Co2MgCaNaGe2 in P4/nmm was studied in GGA-PBEsol, where its volume of the conventional unit cell equals 279.3 Å³ and its number of atoms in the cell equals 14. In2ZnAg6 in Cmcm was studied in r²SCAN, where its unit cell volume (36 atoms) equals 649.4 Å³ and its volume per atom equals 18.04 Å³. cubic ZrO2 in Fm-3m was studied in HSEsol, where its unit cell volume equals 127.8 Å³ and its number of formula units Z equals 4. Cr2W in Fd-3m was studied in r²SCAN, where its unit cell volume equals 309.4 Å³ and its number of atoms in the cell equals 24. Pt4S6TeSe in Cm was studied in r2SCAN+D3(BJ), where its cell volume V equals 474.0 Å³ and its number of formula units Z equals 2. Ti5As2 in Pnma was studied in r2SCAN+rVV10, where its unit-cell volume equals 451.4 Å³ and its number of formula units Z equals 4. Within PET-OMAD-S (machine-learned potential), Ca2Sr2Sb2S in I4/mmm is found to have a volume of the unit cell of 446.6 Å³, a number of formula units Z of 2 and a volume per atom of 31.90 Å³. ScSr2SbO6 in P21/c was studied in r2SCAN+rVV10, where its unit cell volume (Z = 2) equals 258.4 Å³.